Simulation summary

Calculations on CaAg2Sn (space group Fm-3m) with DFT (r2SCAN) yield a unit-cell volume of 343.8 Å³ and a number of formula units Z of 4.
Calculations on Pd4CuZn8 (space group Pmm2, orthorhombic) with DFT (r2SCAN) yield a unit-cell volume (Z = 1) of 185.2 Å³.
With PET-OMat-S (machine-learned potential), we obtain for AgCu3As4S4 (space group Pm, monoclinic) a unit-cell volume of 248.5 Å³ and a number of formula units Z of 1.
With r2SCAN+rVV10, we obtain for LaAl (space group Cmcm, orthorhombic) a unit-cell volume (16 atoms) of 420.0 Å³.
Calculations on MgHf4Nb6Sn4C8 (space group R-3m, rhombohedral) with DFT (r2SCAN) yield a unit-cell volume (hexagonal axes) of 1024 Å³ and a number of formula units Z of 3.
Calculations on PdPt3Te8 (space group C2/m, monoclinic) with r2SCAN+rVV10 yield a unit-cell volume (Z = 2) of 594.7 Å³ and a volume per atom of 24.78 Å³.
Calculations on SnGeSi (space group P-1) with DFT (PBEsol) yield a unit-cell volume (6 atoms) of 151.5 Å³.
With PET-MAD-S 1.6+D3(BJ) (machine-learned potential), we obtain for InGaN2 (space group Pmc2_1, orthorhombic) a unit-cell volume of 105.7 Å³ and a number of atoms in the cell of 8.
With r2SCAN+U, we obtain for K3Cu2RhF9 (space group C2/m, monoclinic) a unit-cell volume of 410.1 Å³ and a number of atoms in the cell of 30.
Calculations on Sb2OSeTe (space group R3m) with PBE+D3(BJ) yield a unit-cell volume (hexagonal axes) of 347.9 Å³ and a number of atoms in the cell of 15.
Calculations on MnIrO4 (space group Cmmm, orthorhombic) with DFT (r2SCAN) yield a unit-cell volume of 120.6 Å³ and a number of formula units Z of 2.
Calculations on CuGaSTe (space group I2_12_12_1, orthorhombic) with PBE+D3(BJ) yield a unit-cell volume of 363.5 Å³ and a number of atoms in the cell of 16.
With r2SCAN+rVV10, we obtain for SnSi5 (space group C2/m, monoclinic) a unit-cell volume of 1077 Å³, a number of atoms in the cell of 48 and a volume per atom of 22.43 Å³.
With r2SCAN+D3(BJ), we obtain for Hf4VSSe9 (space group P3m1, trigonal) a unit-cell volume (15 atoms) of 359.5 Å³.
Calculations on Sn2Cr3Se8 (space group C2/m, monoclinic) with MACE-MPA-0 (machine-learned potential) yield a unit-cell volume of 630.2 Å³, a number of formula units Z of 2 and a volume per atom of 24.24 Å³.
With rVV10, we obtain for AgSbCl4 (space group C2/m, monoclinic) a unit-cell volume (Z = 2) of 325.3 Å³.
Calculations on 1T-tin disulfide with HSE06+D3(BJ) yield a unit-cell volume (3 atoms) of 65.28 Å³.
With SevenNet-l3i5 (machine-learned potential), we obtain for Cr3Ru (space group Immm) a unit-cell volume (Z = 2) of 98.94 Å³.
With DFT (r2SCAN), we obtain for LiPd (space group Cmcm) a unit-cell volume (Z = 4) of 113.5 Å³ and a volume per atom of 14.19 Å³.
With PET-OMAD-S (machine-learned potential), we obtain for MgPd5Al4 (space group P4/mmm, tetragonal) a unit-cell volume of 144.1 Å³ and a number of atoms in the cell of 10.
With DFT (r2SCAN), we obtain for Y3PdZn3Ge2 (space group P-62m, hexagonal) a unit-cell volume (9 atoms) of 176.1 Å³.
Calculations on InSn (space group P6_3/mmc, hexagonal) with DFT (PBE) yield a unit-cell volume (Z = 2) of 120.4 Å³.
With DFT (r2SCAN), we obtain for Y3NiAl3Ge2 (space group P-62m, hexagonal) a unit-cell volume (Z = 1) of 173.2 Å³.
With DFT (r2SCAN), we obtain for Mo2AsP (space group Pmm2, orthorhombic) a unit-cell volume of 183.7 Å³ and a number of formula units Z of 3.